With DFT (r2SCAN), we obtain for Sn2PtCa in Cmcm a ΔHf of -0.77 eV atom⁻¹.